Calculated properties

We ran DFT-r2SCAN on HfNi₆Ga (No. 123) and found that its absorptive part of the interband relative permittivity at 3 eV is 13 and its absorptive part of the interband relative permittivity at 5 eV is 9.7.

When LaCeRu2Sn2 (Cm) is calculated with DFT-r2SCAN, the absorptive part of the interband relative permittivity at 3 eV is 14 and the absorptive part of the interband relative permittivity at 5 eV is 10.

We ran DFT-r2SCAN on VZn (No. 67) and found that its absorptive part of the interband relative permittivity at 3 eV is 27 and its absorptive part of the interband relative permittivity at 5 eV is 7.6.

We ran DFT-r2SCAN on SrIrGaSn (No. 160) and found that its absorptive part of the interband relative permittivity at 3 eV is 6.1 and its absorptive part of the interband relative permittivity at 5 eV is 5.5.

When Chevrel-phase SrMo₆S₈ is calculated with DFT-r2SCAN, the absorptive part of the interband relative permittivity at 0.5 eV is 14, the absorptive part of the interband relative permittivity at 0.75 eV is 8.3, the absorptive part of the interband relative permittivity at 1 eV is 3.3, the absorptive part of the interband relative permittivity at 1.25 eV is 2.2, the absorptive part of the interband relative permittivity at 1.5 eV is 0.99 and the absorptive part of the interband relative permittivity at 2 eV is 5.7.

We ran DFT-r2SCAN on YAl₂Ge₂ (No. 164) and found that its absorptive part of the interband relative permittivity at 0.5 eV is 8.9, its absorptive part of the interband relative permittivity at 0.75 eV is 17, its absorptive part of the interband relative permittivity at 1 eV is 22, its absorptive part of the interband relative permittivity at 1.25 eV is 13, its absorptive part of the interband relative permittivity at 1.5 eV is 12 and its absorptive part of the interband relative permittivity at 2 eV is 13.

When Ca3Zn2P4 (C2/m) is calculated with DFT-r2SCAN, the absorptive part of the interband relative permittivity at 3 eV is 10 and the absorptive part of the interband relative permittivity at 5 eV is 12.

We ran DFT-r2SCAN on Ca₂Ag₄Zn₃Ga (No. 115) and found that its absorptive part of the interband relative permittivity at 3 eV is 2.9 and its absorptive part of the interband relative permittivity at 5 eV is 4.4.